First-principles data

When BaCuAs (P6_3/mmc) is calculated with HSE06, the computed minimum direct band gap is 0.73 eV, the computed band gap including spin-orbit coupling is 0.11 eV and the computed lowest direct bandgap including spin-orbit interaction is 0.68 eV.